DFT results

orthorhombic Ga<sub>4</sub>AlB<sub>3</sub>N<sub>8</sub> (Pmm2, #25) by r2SCAN → calculated band gap 3.31 eV
cubic Mn<sub>2</sub>CuIn (F-43m, #216) by PBEsol+DMFT → calculated band gap 0.00 eV
monoclinic NiCrVO<sub>5</sub> (C2/c, #15) by HSE06 → calculated band gap 2.77 eV
hexagonal RuNi<sub>2</sub>Cu (P-6m2, #187), -2.25% axial strain in the [1-100] direction by LDA → calculated band gap 0.00 eV
Na2GeOS2 (Cmc21) by HSE06 → calculated band gap 3.68 eV
tetragonal BaAgGe (P4/nmm, #129) by HSE06 → calculated band gap 0.00 eV
orthorhombic Nb<sub>6</sub>AgHg<sub>3</sub> (Amm2, #38) by HISS → calculated band gap 0.00 eV
orthorhombic PbFBr (Cmcm, #63), relaxed from P21/m by HSE06 → calculated band gap 3.75 eV
ScCu2Au (I4/mmm) by r2SCAN → calculated band gap 0.00 eV
orthorhombic CuGa<sub>2</sub>O(SeO<sub>3</sub>)<sub>3</sub> (Pmna, #53) by HSE06 → calculated band gap 3.40 eV
monoclinic NaLiBa<sub>2</sub>B<sub>2</sub>S<sub>6</sub> (P2<sub>1</sub>/c, #14) by HSE06 → calculated band gap 3.88 eV
cubic Rb<sub>2</sub>CaMnF<sub>6</sub> (Fm-3m, #225) by HSE06 → calculated band gap 5.25 eV
rhombohedral Au<sub>3</sub>NbS<sub>3</sub>Te (R3m, #160) by HSE06 → calculated band gap 1.43 eV
wurtzite BeS (P63mc), +1.5% biaxial strain in the (11-20) plane by SCAN0 → calculated band gap 5.51 eV [measured: unstrained BeS (F-43m): band gap = 5.5 eV]
rhombohedral calcium carbodiimide (CaCN<sub>2</sub>) (R-3m, #166) by DD-r2SCANH → calculated band gap 6.18 eV
rhombohedral Ga<sub>2</sub>Y<sub>3</sub>N<sub>5</sub> (R3m, #160) by PBEsol → calculated band gap 0.96 eV